First-principles data

DFT-r2SCAN predicts that MgTi2O5 (magnesium dititanate) (space group Cmc21) has an electron Fröhlich parameter αe of 3.68, a polaron binding energy for electrons of 337 meV, an αh of 3.60, an Eb (hole polaron) of 332 meV and a mean LO phonon frequency ωLO of 87 meV.
DFT-r2SCAN predicts that Ba2As2O7 (barium pyroarsenate) (space group P-1) has an electron Fröhlich parameter αe of 3.16, a polaron binding energy for electrons of 131 meV, an electron-polaron mass m_pol of 0.98 mₑ, an αh of 19.6 and a mean LO phonon frequency ωLO of 40 meV.
DFT-r2SCAN predicts that wurtzite lithium bromide (space group P63mc) has an electron Fröhlich parameter αe of 1.77, a polaron binding energy for electrons of 85 meV, an electron-polaron mass m_pol of 0.58 mₑ, an αh of 3.78, an Eb (hole polaron) of 187 meV and a mean LO phonon frequency ωLO of 47 meV.
DFT-r2SCAN gives pyrochlore Nd2Pt2O7 an electron Fröhlich parameter αe of 1.64, a polaron binding energy for electrons of 67 meV, an electron-polaron mass m_pol of 1.4 mₑ, an αh of 2.06, an Eb (hole polaron) of 85 meV and a polaron mass for holes of 2.4 mₑ.
r2SCAN+rVV10 and r2SCAN gives Tl2(C2H2O4)(C2O4) (space group P21/c) an electron Fröhlich parameter αe of 6.78, an αh of 8.91 and a mean LO phonon frequency ωLO of 34 meV.
r2SCAN+rVV10 and r2SCAN gives Cd4Se3S (space group Pmn21) an electron Fröhlich parameter αe of 0.421, a polaron binding energy for electrons of 12 meV, an electron-polaron mass m_pol of 0.12 mₑ, an αh of 1.12 and an Eb (hole polaron) of 32 meV.
DFT-r2SCAN predicts that Ba3LaIrO6 (space group R-3c) has an electron Fröhlich parameter αe of 3.56, a polaron binding energy for electrons of 158 meV, an αh of 4.85, an Eb (hole polaron) of 225 meV, a polaron mass for holes of 12 mₑ and a mean LO phonon frequency ωLO of 43 meV.
DFT-r2SCAN predicts that PbFCl-type NdSeF has an electron Fröhlich parameter αe of 1.34, a polaron binding energy for electrons of 47 meV, an electron-polaron mass m_pol of 0.50 mₑ, an αh of 1.69, an Eb (hole polaron) of 60 meV and a polaron mass for holes of 0.83 mₑ.
DFT-r2SCAN gives MgAl2Si6O16 (space group P1) an electron Fröhlich parameter αe of 2.13, a polaron binding energy for electrons of 186 meV, an electron-polaron mass m_pol of 0.81 mₑ and a mean LO phonon frequency ωLO of 85 meV.
r2SCAN+rVV10 and r2SCAN gives Cd5TeS4 (space group I-4m2) an electron Fröhlich parameter αe of 0.457, a polaron binding energy for electrons of 15 meV and an electron-polaron mass m_pol of 0.14 mₑ.
DFT-r2SCAN predicts that Cs3(B12H12)Br (space group R-3m) has an electron Fröhlich parameter αe of 3.33, a polaron binding energy for electrons of 52 meV, an electron-polaron mass m_pol of 0.85 mₑ and a mean LO phonon frequency ωLO of 15 meV.
DFT-r2SCAN gives Zn4TeSe2S (space group I-42m) an electron Fröhlich parameter αe of 0.375, a polaron binding energy for electrons of 12 meV, an electron-polaron mass m_pol of 0.15 mₑ, an αh of 0.735, an Eb (hole polaron) of 24 meV and a mean LO phonon frequency ωLO of 32 meV.
r2SCAN+rVV10 and r2SCAN predicts that GeTe (germanium telluride) (space group Pnma) has an electron Fröhlich parameter αe of 0.199, a polaron binding energy for electrons of 4.1 meV, an electron-polaron mass m_pol of 0.23 mₑ, an αh of 0.180, an Eb (hole polaron) of 3.6 meV and a polaron mass for holes of 0.24 mₑ.
DFT-r2SCAN gives In2AlP3 (space group I-4m2) an electron Fröhlich parameter αe of 0.180, a polaron binding energy for electrons of 8.2 meV, an electron-polaron mass m_pol of 0.15 mₑ, an αh of 0.309, an Eb (hole polaron) of 14 meV and a polaron mass for holes of 0.45 mₑ.
DFT-r2SCAN predicts that Ag3BO3 (silver orthoborate) (space group R-3c) has an electron Fröhlich parameter αe of 1.96, a polaron binding energy for electrons of 56 meV, an electron-polaron mass m_pol of 0.84 mₑ and a mean LO phonon frequency ωLO of 28 meV.
DFT-r2SCAN gives MgSnN2 (magnesium tin nitride) (space group I-42d) an electron Fröhlich parameter αe of 0.392, a polaron binding energy for electrons of 32 meV, an electron-polaron mass m_pol of 0.19 mₑ, an αh of 1.15, an Eb (hole polaron) of 96 meV and a polaron mass for holes of 2.1 mₑ.
r2SCAN+rVV10 and r2SCAN gives Mg2CdZn2Se5 (space group Imm2) an electron Fröhlich parameter αe of 0.527, a polaron binding energy for electrons of 17 meV, an electron-polaron mass m_pol of 0.18 mₑ, an αh of 1.20, an Eb (hole polaron) of 40 meV and a polaron mass for holes of 0.82 mₑ.
r2SCAN+rVV10 and r2SCAN gives W7MoSe16 (space group P-6m2) an electron Fröhlich parameter αe of 0.018, a polaron binding energy for electrons of 0.60 meV, an electron-polaron mass m_pol of 0.69 mₑ, an αh of 0.020, an Eb (hole polaron) of 0.67 meV and a polaron mass for holes of 0.85 mₑ.
DFT-r2SCAN gives Ti2Ni2GaBi (space group I-42d) an electron Fröhlich parameter αe of 0.199, a polaron binding energy for electrons of 6.9 meV, an electron-polaron mass m_pol of 0.88 mₑ, an αh of 0.265 and an Eb (hole polaron) of 9.2 meV.
DFT-r2SCAN gives K3ZnH5 (space group I4/mcm) an electron Fröhlich parameter αe of 3.37, a polaron binding energy for electrons of 200 meV, an electron-polaron mass m_pol of 1.6 mₑ, an αh of 5.63 and a mean LO phonon frequency ωLO of 57 meV.
DFT-r2SCAN gives half-Heusler DyNiBi an electron Fröhlich parameter αe of 0.152, a polaron binding energy for electrons of 3.3 meV, an αh of 0.085, an Eb (hole polaron) of 1.9 meV, a polaron mass for holes of 0.29 mₑ and a mean LO phonon frequency ωLO of 22 meV.
DFT-r2SCAN predicts that monoclinic silicon pyrophosphate has an electron Fröhlich parameter αe of 1.82, a polaron binding energy for electrons of 202 meV, an electron-polaron mass m_pol of 0.74 mₑ, an αh of 6.48 and a mean LO phonon frequency ωLO of 108 meV.
r2SCAN+rVV10 and r2SCAN predicts that AgIn3P2Te2 (space group P-4m2) has an electron Fröhlich parameter αe of 0.094, a polaron binding energy for electrons of 2.9 meV, an electron-polaron mass m_pol of 0.053 mₑ, an αh of 0.269 and an Eb (hole polaron) of 8.2 meV.
DFT-r2SCAN gives TeO2 (space group C2) an electron Fröhlich parameter αe of 2.49, a polaron binding energy for electrons of 145 meV, an electron-polaron mass m_pol of 1.7 mₑ, an αh of 3.30, an Eb (hole polaron) of 194 meV and a polaron mass for holes of 3.9 mₑ.
DFT-r2SCAN predicts that PbHfS3 (space group Pnma) has an electron Fröhlich parameter αe of 2.37, a polaron binding energy for electrons of 63 meV, an electron-polaron mass m_pol of 1.6 mₑ, an αh of 1.89, an Eb (hole polaron) of 52 meV and a polaron mass for holes of 1.1 mₑ.
DFT-r2SCAN predicts that InAl2F9 (space group P321) has an electron Fröhlich parameter αe of 3.80, a polaron binding energy for electrons of 259 meV, an electron-polaron mass m_pol of 1.7 mₑ, an αh of 10.6 and a mean LO phonon frequency ωLO of 65 meV.
DFT-r2SCAN gives Ca4O(PO4)2 (space group P21) an electron Fröhlich parameter αe of 3.31, a polaron binding energy for electrons of 183 meV, an electron-polaron mass m_pol of 1.1 mₑ and a mean LO phonon frequency ωLO of 53 meV.
DFT-r2SCAN gives Lu3AlO6 (space group R-3) an electron Fröhlich parameter αe of 1.55, a polaron binding energy for electrons of 121 meV, an electron-polaron mass m_pol of 0.54 mₑ, an αh of 4.17 and an Eb (hole polaron) of 341 meV.
DFT-r2SCAN predicts that Na2Al2Si3O10·2H2O (space group Fdd2) has an electron Fröhlich parameter αe of 2.56, a polaron binding energy for electrons of 191 meV, an electron-polaron mass m_pol of 0.87 mₑ and a mean LO phonon frequency ωLO of 72 meV.
r2SCAN+rVV10 and r2SCAN predicts that RbTbS2 (space group R-3m) has an electron Fröhlich parameter αe of 1.97, a polaron binding energy for electrons of 70 meV, an electron-polaron mass m_pol of 0.80 mₑ, an αh of 2.37, an Eb (hole polaron) of 84 meV and a polaron mass for holes of 1.4 mₑ.